Compound & Space group & Theory & Remark & Result \\
\hline
tetragonal Ca4Cd4SiGe3 & I4mm, no. 107 & r²SCAN & - & volume per atom 23.6 Å^3/atom \\
triclinic Ag8CuF6 & P-1, no. 2 & r²SCAN & - & mean atoms-in-molecules (AIM) charge on Ag 0.38 e; mean atoms-in-molecules (AIM) charge on Cu 1.36 e; mean atoms-in-molecules (AIM) charge on F -0.74 e \\
non-crystalline (Al2O3)0.418(SrO)0.44(SiO2)0.142 & - & r2SCAN+rVV10 & a learned potential made the glass & harmonic vibrational heat capacity per unit mass at 100 K 0.244 J/(g K); harmonic vibrational heat capacity per unit mass at 150 K 0.365 J/(g K); harmonic vibrational heat capacity per unit mass at 200 K 0.463 J/(g K); harmonic vibrational heat capacity per unit mass at 250 K 0.541 J/(g K); harmonic vibrational heat capacity per unit mass at 300 K 0.603 J/(g K); harmonic vibrational heat capacity per unit mass at 400 K 0.690 J/(g K) \\
Co2Ni9Zn & P4/mmm & r2SCAN + SOC & - & spin magnetization μ₀M 0.89 T \\